crystal & symmetry & case & functional & remark & result \\
\hline
tetragonal TiSnO4 & I-4m2, #119 & hole-type charge carriers & r2SCAN with spin–orbit coupling & - & maximum PF/τ at 300 K 15 ×10¹⁰ W/(m K² s); maximum PF/τ at 600 K 26 ×10¹⁰ W/(m K² s); maximum PF/τ at 900 K 35 ×10¹⁰ W/(m K² s) \\
monoclinic Bi6MgO8(SO4)2 & C2, #5 & - & r2SCAN & - & formation energy relative to the convex hull 0.0 meV per atom; cohesive energy (E_coh) 4.26 eV per atom; density ρ 7.28 g cm⁻³; formation energy E_f calculated with spin–orbit coupling (SOC) -1.485 eV per atom \\
monoclinic RbTi2Br9 & P2/c, #13 & Ba dopant on a Rb site, chemical potentials set by the host's decomposition products & r2SCAN+rVV10 with HSE06 band edges & - & defect formation energy E^f for a mid-gap Fermi level -0.05 eV \\
rhombohedral InGa4P3As2 & R3m, #160 & +1.5% [11-20] uniaxial strain, lateral dimensions fixed & r2SCAN & without LO-TO splitting & ω_max(Γ) 376 cm⁻¹ \\
rhombohedral FeIr2Pd & R-3m, #166 & (11-20) face, 5.4 Å slab & PBEsol & - & work function φ 5.0 eV \\
YScTe3 & P21/m & (10-2) surface, ending in Te over YTe, Sc and Te, from the bulk band edges & HSE06 & - & surface ionization energy 6.0 eV \\
CrTeS & P3m1 & - & r2SCAN+rVV10 & - & ε_2 at 0.5 eV excluding the intraband (Drude) term 6.8; ε_2 at 0.75 eV excluding the intraband (Drude) term 18; ε_2 at 1 eV excluding the intraband (Drude) term 15; ε_2 at 1.25 eV excluding the intraband (Drude) term 9.7; ε_2 at 1.5 eV excluding the intraband (Drude) term 13; ε_2 at 2 eV excluding the intraband (Drude) term 10 \\
rhombohedral SrTl2O2 & R-3m, #166 & isolated sheet, 2-layer & r2SCAN+D3(BJ) & - & cleaving energy 0.4 J/m^2 \\